Calculated properties

According to DFT-r2SCAN, Ca1 Ga1 Li1 in Pnma has a width of the hyperbolic range of photon energy of 0.00 eV, a chroma C* of 3, a lightness L* of 82, a redness a* of 0.00, a yellowness b* of -3 and a least plasma energy over polarisations of 1.81 eV.
According to DFT-PBE, Ba2 Cl1 N1 in R$\bar{3}$m has a net moment of 0.00 μB/atom.
According to DFT-HSE06, Lu1 N1 O2 Th1 in P3m1 has a calculated band gap of 4.50 eV.
According to r2SCAN+rVV10, B1 F3 Hg2 O1 in Pm has a density of 6.74 g/cm³ and a cohesive energy of 3.89 eV/atom.
At the r2SCAN+U level, manganese(II) oxide in P6$_{3}$/mmc shows a largest atomic moment of 4.25 μB and a magnetisation of 0.00 T. Experimentally, MnO (phase not stated) has an ordered moment of 4.58 μB (for Mn, type-II antiferromagnetic phase).
According to r2SCAN, of the electrons alone, Cd1 Cs1 Li1 S2 in P3m1 has a refractive index of 2.067 and a birefringence of 0.007.
At the DFT-r2SCAN level, SnO2 in Pnma shows a net moment of 0.00 μB/atom.
According to PBEsol, from the optical spectrum, ScRu3C in Pm-3m (wavelength: 450, thickness: 10) has a plasma energy of the free electrons of 4.30 eV.
At the DFT-PBEsol level, B3N2P in Imm2 shows a calculated band gap of 0.46 eV.
At the LDA+SOC level, Cd1 Mg1 Se2 in P3m1 (on the lattice of MgZnSe2) shows a calculated band gap of 1.44 eV.
At the DFT-HSE06 level, O2 Sc1 Tl1 in Pmmn shows a calculated band gap of 2.75 eV.
According to DFT-PBE, Pd7 Rh1 in Fm$\bar{3}$m has a density of 11.61 g/cm³, an energy above competing phases of 36 meV/atom, a cohesive energy of 3.93 eV/atom and a states at Fermi level of 2.17 per eV per atom.